Computed values

With r2SCAN meta-GGA, we obtain for BaCaFeN2 (C2/m) (temperature: 300 K) a cubic forces at classical thermal displacements percent of harmonic of 19, a four phonon percent of heat carrying phonons scattering of 4 and a tunnelling percent of conductivity of 2.